[HSE06+SOC] Bi₆GeSe₁₀ (R3̄m, No. 166), hole transport: thermoelectric power (TEP) at 900 K with doping of 1e+20 per cubic centimetre = 239 uV/K, thermoelectric power (TEP) at 900 K with doping of 1e+21 per cubic centimetre = 112 uV/K
[r2SCAN+rVV10] CsFePuS₃ (P2₁/m, No. 11): net magnetization = 0.17 μB/atom
[DFT-r2SCAN] SrAg₃As₂ (C2/m, No. 12), neutral Ag vacancy (V_Ag), under Ag-rich conditions, 4i site with fractional coordinates 0.31, 0, 0.56: unrelaxed formation energy E_f = 0.39 eV, total magnetic moment change ΔM = 0.0 μ_B
[r2SCAN+rVV10] AgC₂N₂H₄S (P1̄, No. 2): modulus of rigidity = 8.2 GPa, Young's modulus = 22.1 GPa, Poisson's ratio σ = 0.35, theoretical density = 2.83 g/cm^3, bulk modulus under hydrostatic loading = 21.5 GPa, universal anisotropy factor A_U = 3.4
[DFT-HSE06] TaTiSi₂C₄ (P3m1, No. 156): cell volume per atom = 11.9 A^3/atom
[r2SCAN+U] cubic Cr₃B₇O₁₃I boracite: distance to the convex hull = 0.0 meV atom⁻¹, theoretical density = 4.15 g/cm^3, formation energy per atom including spin-orbit coupling = -2.429 eV/atom; vs experiment: density = 4.13 g/cm³ (cubic boracite, from X-ray cell, X-ray diffraction)
[optB88-vdW] V₄PdPt (P2/m, No. 10): average DOS within approximately ±0.4 eV of the Fermi level = 1.059 states/eV per atom
[DFT-HSE06] amorphous silicon-oxygen (33.3 at.% Si and 66.7 at.% O), Fe interstitial (Feᵢ), ⟨…⟩ over sites (remark: this method missed its lab check; a learned potential made the glass; HSE06 spreads holes too much in silica): 0 → +1 charge transition level above the valence band top, atoms fixed in the relaxed structure of charge state 0 = 2.35 eV, unrelaxed charge transition level, energy below E_CBM, 0 → +1 in the 0 geometry = 5.14 eV
[DFT-r2SCAN] ScCu₂Zn₄ (I4/mmm, No. 139): Im ε_inter at ħω = 3 eV = 15, Im ε_inter at ħω = 5 eV = 8.2
[DFT-r2SCAN] MnNi₄Al₃ (R3̄m, No. 166): E_form = -0.58 eV/atom
[r2SCAN+rVV10] Cs4CeTh3S8 (R-3m): net magnetization = 0.10 μB/atom
[DFT-r2SCAN] lacunar spinel AlV₄S₈ (F4̄3m, No. 216): net magnetization = 0.38 μB/atom
[DFT-r2SCAN] TiV6Cr2 (C2/m): DOS at the Fermi level = 1.23 per eV per atom
[DFT-PBEsol] minrecordite (CaZnC₂O₆): ε_s = 9.9
[DFT-r2SCAN] Cu2MgAsSe4 (I-42m): Cu 3d PDOS at E_F (states/eV/Cu atom) = 0.31, As 4s PDOS at E_F (states/eV/As atom) = 0.38, As 4p PDOS at E_F (states/eV/As atom) = 0.039, Se 4p PDOS at E_F (states/eV/Se atom) = 0.54
[DFT-r2SCAN] KCu(CO₃)₂ (R3̄, No. 148): oxygen 2p occupation number per atom = 4.8, mean energy of the filled oxygen 2p states measured from the valence band edge = -3.36 eV
[DFT-r2SCAN] GaCr5Se8 (C2/m): 300 K effective density of valence-band states N_V = 5.3e+19 cm^-3, E(VB) − E(VB−1) in the spin channel of the valence-band maximum = 0.15 eV, ΔE to VB top of opposite spin = 0.34 eV
[r2SCAN with HSE06 band edges] BaSi₆N₈ (Imm2, No. 44), Si vacancy (V_Si), crystallographic site 4d, (x, y, z) = (0, 0.37, 0.48): number of unpaired electrons in the -3 charge state = 1, number of unpaired electrons in the -4 charge state = 0.00
[DFT (LDA)] Y₆Se₂S₃ (P1̄, No. 2), neutral Y vacancy (V_Y) (next to 3 S and 3 Se), supercell of 33 atoms: average DOS within approximately ±0.4 eV of the Fermi level = 0.595 states/eV per atom
[r2SCAN with HSE06 band edges] Ca3Al2Si3O12 (Ia-3d), Si on Al's site, in the growth that favours it most: E_form at the VBM (q = +1) = -3.18 eV, E_form at the VBM (q = -1) = 10.12 eV
[DFT-r2SCAN] NbNi4Al3 (R-3m): principal component of the electric field gradient at the niobium site = -4.45 ×10²¹ V/m², η of the EFG at Nb = 0.00, magnitude of e²qQ/h at the Nb site = 34.4 MHz, highest nuclear quadrupole resonance frequency of niobium = 5.74 MHz
[r2SCAN+rVV10 with HSE06 band edges] CdZnTe2 (P3m1), interstitial H: ZPL energy for electron capture by the 0 charge state = 1.10 eV, lattice relaxation energy for electron capture by the 0 charge state = 1.26 eV
[r2SCAN-L] Ti₆TlInN₂ (P4/mmm, No. 123), superlattice period 1 + 1: average DOS within approximately ±0.4 eV of the Fermi level = 1.072 states/eV per atom
[r2SCAN+rVV10] ScInS₃ (R3m, No. 160), temperature: 300: r2SCAN BTE lattice thermal conductivity along c at 300 K = 2.15 W/m-K
[DFT-r2SCAN] CsCl-type RuAl, -0.75% (110) biaxial strain: lowest optical phonon frequency at Γ (imaginary shown as negative) = 321.1 cm^-1
[DFT-r2SCAN] VAu₂ (P6/mmm, No. 191), constrained to the NbAu₂ lattice (remark: doubtful): bulk modulus K = 112 GPa
[DFT-PBEsol] Co3Pt3Ni2 (Immm), (100) surface, 3.6 Å film: surface energy = 2.51 J/m²
[MACE-MPA-0+D3(BJ) (machine-learned potential)] ordered Mg₀.₂₅Cd₀.₇₅S₀.₅Se₀.₅ (Fmm2, No. 42): E_form = -0.81 eV/atom
[DFT-r2SCAN] Cu₃Sn (P6₃/mmc, No. 194), recoil-free γ-ray resonance absorption by tin-119: tin isomer shift referenced to SnO₂ or CaSnO₃ = 1.62 mm/s, quadrupole splitting (QS) at the Sn site = 0.12 mm/s, principal component of the electric field gradient at the tin site = -1.45 ×10²¹ V/m², η of the EFG at Sn = 0.00
[r2SCAN+rVV10] La₆Sn₂AsTe₃ (C2/m, No. 12): Te 5s PDOS at E_F (states/eV/Te atom) = 0.001, Te 5p PDOS at E_F (states/eV/Te atom) = 0.047
[r2SCAN with HSE06 band edges] ordered ZnSe₀.₈₇₅S₀.₁₂₅ (F4̄3m, No. 216), Se on the Zn site (Se_Zn), site multiplicity 16, Wyckoff letter e, coordinates 0.62 0.62 0.62 (remark: further charges may be stable): number of unpaired electrons in the +2 charge state = 0.00, number of unpaired electrons in the +1 charge state = 1, number of unpaired electrons in the 0 charge state = 0.00, number of unpaired electrons in the -2 charge state = 0.00
[DFT-r2SCAN] Hf₃Cu₂Al₃ (Cmcm, No. 63): avg. Bader vol. (Hf) = 16.3 Å^3, avg. Bader vol. (Cu) = 22.0 Å^3, avg. Bader vol. (Al) = 14.2 Å^3